VNi₂Rh₆ (#12) by r²SCAN → total spin moment 2.05 μB per formula unit
La₃SiSb (#65) by r2SCAN+rVV10 → net magnetic moment 0.00 μB/formula unit
hexagonal molybdenum phosphide by r²SCAN → net magnetic moment 0.00 μB/formula unit
La₄GaSbO (#63) by r2SCAN+rVV10 → net magnetic moment 1.48 μB/formula unit
Ti₂ZnIn (#123) by PBEsol → magnetic moment per formula unit 0.00 μB
Ge₃As₄ (#215) by r2SCAN+rVV10 → magnetic moment per formula unit 0.00 μB
PbMnTeO₆ (#149) by r2SCAN+U → magnetic moment 0.00 μB/formula unit
Zn₂Al₃Hf₂N₇ (#160) by r²SCAN → total spin moment 0.00 μB per formula unit
CrMn₃Zn₄ (#123) by PBEsol (remark: not the ground state) → net magnetisation per formula unit 11.44 μB
MgPO₃F (#148) by r2SCAN+rVV10 → magnetic moment per formula unit 0.00 μB
NiCu₂Al₄ (#166) by r²SCAN → total magnetic moment 0.00 μB per formula unit
CrNi₆P (#123) by r²SCAN (remark: doubtful; another spin order may be lower) → total spin moment 5.78 μB per formula unit
TiCoGeH (#129) by r²SCAN → net magnetisation per formula unit 0.00 μB
Ti3O(CO3)5 (P1) by r2SCANh → total spin moment 0.00 μB/formula unit
Gd3In3Si (Imm2) by r²SCAN (remark: another spin order may be lower) → total spin moment 22.87 μB per formula unit
Y₂Co₄SiGeAs₂ (#38) by HSE06 (remark: another spin order may be lower) → magnetic moment 3.56 μB per formula unit